When Cs2Na2ZrTe4 [C222] is calculated with r²SCAN+rVV10, the energy above hull is 32 meV/atom, the cohesive energy is 3.39 eV/atom, the density is 3.95 g/cm³ and the formation energy with spin-orbit coupling is -1.178 eV/atom.
We ran DFT (r2SCAN) on NaNbS6 [Cc] and found that its strongest Raman line is 309 cm-1, its strongest Raman line percent of area is 10, its strongest Raman line efficiency is 720 ×10⁻⁹ per cm per sr, its total Raman efficiency is 7200 ×10⁻⁹ per cm per sr and its mean electronic permittivity is 5.87.
We ran DFT (r2SCAN) on LiBa2Al(CN2)4 [P212121] and found that its shear modulus is 19.9 GPa, its Young's modulus is 52.3 GPa, its Poisson ratio is 0.31, its density is 3.22 g/cm³, its hydrostatic bulk modulus is 44.5 GPa and its universal anisotropy index is 0.52.
We ran r²SCAN with HSE06 band edges on O-site F (FO) in Al2MoO6 [P42/mnm] (defect at 4f (0.3, 0.3, 0), synthesis conditions under which it forms most readily) (remark: further charges may be stable; Its formation energy is below zero at every Fermi level, so either the crystal takes up this defect in bulk, or a competing phase that would limit it isn't listed) and found that its formation energy with Fermi level in mid gap is -0.93 eV.